[r²SCAN+rVV10] monoclinic C4H3Cl2NS (P21/c): formation energy per atom = -0.06 eV per atom
[r²SCAN+rVV10] tetragonal InGa3Sb4 (I-42m): formation energy per atom = -0.20 eV per atom